- Co₆GeSi (P4/mmm, #123): r2SCAN meta-GGA logarithmic volume derivative of the magnetic moment 0.52, bulk modulus 203 GPa
- I4/mmm KrF2(101) on P-3m1 CaZn2P2(10-11): r2SCAN+rVV10 with HSE06 band edges hole barrier from KrF₂ into CaZn₂P₂ -1.37 eV, electron barrier from CaZn₂P₂ into KrF₂ 1.78 eV
- Ga₆Ag₃Mg (Cmc2₁, #36): r2SCAN meta-GGA volume 18.1 Å³/atom
- wurtzite GaN, Sc–C complex (Sc_Ga–C_N): HSE06 hybrid DFT binding energy E_b for C_N× + Sc_Ga× → (C_N-Sc_Ga)× (energy released on pairing) 0.16 eV, binding energy E_b for C_N′ + Sc_Ga× → (C_N-Sc_Ga)′ (energy released on pairing) -0.47 eV